Simulation summary

When HgBeS2 (space group Pmn21, orthorhombic) is calculated with r2SCAN meta-GGA (remark: signs depend on the cell's orientation), the piezoelectric tensor component e15 is 0.08 C m⁻², the piezoelectric tensor component e24 is -0.47 C m⁻², the piezoelectric tensor component e31 is 0.27 C m⁻², the piezoelectric tensor component e32 is 0.03 C m⁻² and the piezoelectric tensor component e33 is 0.06 C m⁻².
When CuIn5S8 (space group F-43m, cubic) is calculated with r2SCAN meta-GGA (remark: signs depend on the cell's orientation), the piezoelectric tensor component e14 is 0.04 C m⁻².
When ScIn(PO4)2 (space group I-4m2, tetragonal) is calculated with r2SCAN meta-GGA (remark: signs depend on the cell's orientation), the piezoelectric tensor component e15 is -0.26 C m⁻² and the piezoelectric tensor component e31 is -0.02 C m⁻².
We ran r2SCAN meta-GGA on Nb2RuPdSn2 (space group I-42d, tetragonal) (remark: signs depend on the cell's orientation) and found that its piezoelectric tensor component e14 is 0.94 C m⁻² and its piezoelectric tensor component e36 is 1.04 C m⁻².
When AgCrHfS4 (space group Cm, monoclinic) is calculated with r2SCAN and PBEsol+U (remark: signs depend on the cell's orientation), the piezoelectric tensor component e31 is 0.41 C m⁻², the piezoelectric tensor component e32 is 0.19 C m⁻², the piezoelectric tensor component e33 is -0.24 C m⁻² and the piezoelectric tensor component e35 is -0.15 C m⁻².
We ran r2SCAN meta-GGA on LiBaB3S6 (space group Cc, monoclinic) (remark: signs depend on the cell's orientation) and found that its piezoelectric tensor component e31 is -0.11 C m⁻², its piezoelectric tensor component e32 is -0.04 C m⁻², its piezoelectric tensor component e33 is -0.06 C m⁻² and its piezoelectric tensor component e35 is 0.00 C m⁻².
We ran r2SCAN+rVV10 and r2SCAN on Ag3Ga3SiSe8 (space group P-4, tetragonal) (remark: signs depend on the cell's orientation) and found that its piezoelectric tensor component e14 is 0.23 C m⁻², its piezoelectric tensor component e15 is -0.08 C m⁻², its piezoelectric tensor component e31 is 0.02 C m⁻² and its piezoelectric tensor component e36 is 0.10 C m⁻².
When AgInCr4Se8 (space group F-43m, cubic) is calculated with r2SCAN and HSE06 (remark: signs depend on the cell's orientation), the piezoelectric tensor component e14 is -0.02 C m⁻².
We ran r2SCAN+rVV10 and r2SCAN on Zn3TeSe2 (space group Cc, monoclinic) (remark: signs depend on the cell's orientation) and found that its piezoelectric tensor component e31 is 0.01 C m⁻², its piezoelectric tensor component e32 is 0.00 C m⁻², its piezoelectric tensor component e33 is 0.01 C m⁻² and its piezoelectric tensor component e35 is 0.00 C m⁻².
When chalcopyrite ZnSiAs2 is calculated with r2SCAN meta-GGA (remark: signs depend on the cell's orientation), the piezoelectric tensor component e14 is -0.06 C m⁻² and the piezoelectric tensor component e36 is -0.16 C m⁻².
We ran r2SCAN meta-GGA on SrIr2P2 (space group P3221, trigonal) (remark: signs depend on the cell's orientation) and found that its piezoelectric tensor component e11 is 0.99 C m⁻² and its piezoelectric tensor component e14 is -0.60 C m⁻².